Computed values

At the DFT (PBEsol) level, NaSbO2 [C2/c] shows a harmonic mean of the directional hole effective masses of 0.853 mₑ, a GH of 23.31 GPa, a Hill-averaged Young's modulus of 58.70 GPa, a ν_VRH of 0.259 and a longitudinal sound velocity vl (polycrystalline) of 3.841 km s⁻¹. At the r2SCAN+D3(BJ) level, C2H6Cd [P21/c, #14] (remark: doubtful) shows a harmonic mean of the directional hole effective masses of 1.690 mₑ. According to r2SCAN meta-GGA, BaLiBi [P63/mmc, #194] has a harmonic mean of the directional hole effective masses of 0.204 mₑ. At the r2SCAN meta-GGA level, BaZr4O9 [Pmmn, #59] (remark: doubtful) shows a harmonic mean of the directional hole effective masses of 7.377 mₑ. At the DFT (PBEsol) level, ZrGeSiN4 [Imma, #74] ((001) plane strained biaxially by +1%) (remark: doubtful: the gap is so narrow that the bands may be inverted) shows a harmonic mean of the directional hole effective masses of 0.723 mₑ. According to r2SCAN meta-GGA, GaAlB2As4 [P1, #1] has a harmonic mean of the directional hole effective masses of 0.207 mₑ and a ΔE relative to the Amm2 configuration of 17.37 meV atom⁻¹. At the r2SCAN meta-GGA level, ordered AlP0.25As0.75 [Amm2, #38] shows a harmonic mean of the directional hole effective masses of 0.287 mₑ. According to DFT-LDA, CaS2 [C2/c, #15] (remark: doubtful) has a harmonic mean of the directional hole effective masses of 0.972 mₑ. At the DFT (PBEsol) level, CaGa2Se2Te2 [C2, #5] shows a harmonic mean of the directional hole effective masses of 1.060 mₑ, a GH of 9.36 GPa, a Hill-averaged Young's modulus of 23.71 GPa, a ν_VRH of 0.267 and a longitudinal sound velocity vl (polycrystalline) of 2.456 km s⁻¹. According to optB88-vdW, YLuInF7 [Amm2] has a harmonic mean of the directional hole effective masses of 3.938 mₑ. According to AK13, CsAsTe2 [R3m] (remark: doubtful) has a harmonic mean of the directional hole effective masses of 1.519 mₑ. According to DFT-LDA, C7H3F2As [P21/m, #11] has a harmonic mean of the directional hole effective masses of 2.875 mₑ. According to r2SCAN meta-GGA, Li2AgPS4 [I-42m, #121] has a harmonic mean of the directional hole effective masses of 1.055 mₑ. At the r2SCAN+SOC level, FrLuS2 [P63/mmc] shows a harmonic mean of the directional hole effective masses of 0.606 mₑ. At the r2SCAN+rVV10 level, Hf2SnS4Se2 [Cm, #8] shows a harmonic mean of the directional hole effective masses of 0.484 mₑ. At the r2SCAN+rVV10 level, AlB4N3P2 [Fmm2, #42] (remark: doubtful) shows a harmonic mean of the directional hole effective masses of 0.751 mₑ. At the vdW-DF-C09 level, Sr2PbSnO6 [P21/c] shows a harmonic mean of the directional hole effective masses of 2.181 mₑ. At the HSE06+D3(BJ) level, MgV2Cl6 [C2/m, #12] (remark: not the ground state; doubtful) shows a harmonic mean of the directional hole effective masses of 5.270 mₑ. At the r2SCAN meta-GGA level, LiRbNa2Se2 [P4mm, #99] shows a harmonic mean of the directional hole effective masses of 0.833 mₑ. According to r2SCAN+D3(BJ), face-centered cubic Ar (remark: doubtful) has a harmonic mean of the directional hole effective masses of 2.757 mₑ. According to r2SCAN+SOC, Li2CuVS3Se [Cm] (remark: doubtful) has a harmonic mean of the directional hole effective masses of 1.604 mₑ. According to PBEsol+D3(BJ), CClN [Pmmn, #59] (P = 3 GPa) (remark: doubtful) has a harmonic mean of the directional hole effective masses of 1.838 mₑ. At the DFT (PBEsol) level, SrMgS2 [Pmmn, #59] shows a harmonic mean of the directional hole effective masses of 0.639 mₑ, a GH of 29.17 GPa, a Hill-averaged Young's modulus of 74.56 GPa, a ν_VRH of 0.278 and a longitudinal sound velocity vl (polycrystalline) of 5.436 km s⁻¹. At the r2SCAN+D3(BJ) level, β-V2O5 ([010] axis strained uniaxially by +3%) shows a harmonic mean of the directional hole effective masses of 2.304 mₑ, a strain energy of 7.386 meV atom⁻¹ and a uniaxial stress (tension positive) of 7.196 GPa.